DFT results

Zn5MnPt6 (Immm) by r2SCAN (remark: not the ground state) → ΔHf -0.65 eV/atom
C₇H₈ClN₃O₄S₂ (P2₁, No. 4) by r²SCAN+rVV10 → ΔHf -0.33 eV/atom
MnIrPt₂ (P4/mmm, No. 123) by HSE06 (remark: not the ground state; doubtful: it includes the strain energy of another functional's geometry) → ΔHf -0.38 eV/atom
Li₂Cu₉NiGa₄S₁₆ (Pm, No. 6) by r2SCAN → ΔHf -0.61 eV/atom
LaSnSbO₆ (P312, No. 149) by r2SCAN → ΔHf -2.35 eV/atom
Hf₃VC₂As₂ (P3m1, No. 156) by r2SCAN → ΔHf -0.95 eV/atom
SmScO3 (Pnma) by r2SCAN → ΔHf -3.83 eV/atom
La2(SeO3)3 (P-1) by r2SCAN → ΔHf -2.04 eV/atom; vs experiment: La2(SeO3)3 (Pnma): formation enthalpy = -2852.2 kJ/mol (298 K)
L12 NbRh₃ by PBE → ΔHf -0.53 eV/atom
NaPuTeSe (R3m, No. 160) by r²SCAN+rVV10 → ΔHf -1.56 eV/atom
Y4Se3S (Cmmm) by r2SCAN → ΔHf -2.08 eV/atom
Ru0.75Ge0.25O2 (P42/mnm), random alloy by r2SCAN → ΔHf -1.33 eV/atom
Hf₆GaSi (P6̄m2, No. 187) by PET-OMAD-S (machine-learned potential) → ΔHf -0.29 eV/atom
ScIn₂N₃ (Imm2, No. 44) by PBEsol → ΔHf -0.59 eV/atom
Ce₂PSe (I4₁/amd, No. 141) by r2SCAN → ΔHf -2.01 eV/atom
LaIrO4 (P21/c) by r2SCAN → ΔHf -2.06 eV/atom
TlZr₃N₂ (P6₃/mmc, No. 194) by r2SCAN → ΔHf -1.36 eV/atom
Zr₂Cu₄SiGe₃ (Amm2, No. 38) by PBEsol (remark: doubtful: it relaxed to a cell whose proportions differ from the given one's by over 8%) → ΔHf -0.41 eV/atom
SrAlRuO5 (C2/c) by r2SCAN → ΔHf -2.37 eV/atom
cubic pyrochlore AgSbO₃ by r2SCAN → ΔHf -1.15 eV/atom
Ca₂PtAl₃ (R3̄m, No. 166) by LAK → ΔHf -0.67 eV/atom
LiSrGaAl2N4 (P-1) by r2SCAN → ΔHf -1.14 eV/atom
Ir₃Ga (Fm3̄m, No. 225) by PET-OMat-S (machine-learned potential) → ΔHf 0.19 eV/atom
Sc₅Cu₂Al₄ (Pbam, No. 55) by r2SCAN → ΔHf -0.46 eV/atom
AgAuIn₃ (P2/m, No. 10) by N12 (remark: doubtful: it includes the strain energy of another functional's geometry) → ΔHf -0.01 eV/atom
Ti₂Ni₃In₂ (R3̄m, No. 166) by r2SCAN → ΔHf -0.32 eV/atom
DyCu₄Al₈ (I4/mmm, No. 139) by revTPSS → ΔHf -0.32 eV/atom
NiCo₂CuSn₄ (C2/m, No. 12) by AM05 (remark: doubtful: it includes the strain energy of another functional's geometry) → ΔHf 0.00 eV/atom
Mn₃Ni (Pm3̄m, No. 221) by r²SCAN+rVV10 (remark: doubtful) → ΔHf 0.37 eV/atom
RbKH₂Cl₄ (I422, No. 97) by PBEsol+D3(BJ) (remark: doubtful: it includes the strain energy of another functional's geometry) → ΔHf -1.42 eV/atom
Y₆MgZn₂ (Immm, No. 71) by r2SCAN → ΔHf -0.17 eV/atom
Bi(TeO₃)I (P2₁/c, No. 14) by r²SCAN+rVV10 → ΔHf -1.11 eV/atom